Calculated properties

KTlI2 (R-3m) by SOGGA11-X → unit-cell volume (hexagonal axes, 12 atoms) 551.3 Å³
cobaltite (cobalt sulfarsenide) by r²SCAN → unit-cell volume 171.6 Å³, number of formula units Z 4
SnSi3S8 (P-4) by r2SCAN+rVV10 → unit-cell volume (12 atoms) 277.0 Å³, volume per atom 23.08 Å³
RbGd2F7 (C2/c) by GGA-PBE → unit-cell volume (40 atoms) 675.2 Å³, volume per atom 16.88 Å³
GaGe₂Ir (Cmcm, no. 63) by r²SCAN → unit-cell volume (Z = 4) 264.3 Å³
In₈Nd₄Ni₇ (Cmmm, no. 65) by r²SCAN → unit-cell volume 1516 Å³, number of atoms in the cell 76, volume per atom 19.95 Å³
ZrAuGa (F-43m) by r²SCAN (remark: doubtful: two programs disagree under PBEsol) → unit-cell volume 245.8 Å³, number of atoms in the cell 12, volume per atom 20.48 Å³
CdI2-type zirconium ditelluride by rev-vdW-DF2 → unit-cell volume (3 atoms) 89.22 Å³